Calculated properties

* Au2SeCl2 (P-1): r2SCAN+rVV10 formation energy -0.33 eV/atom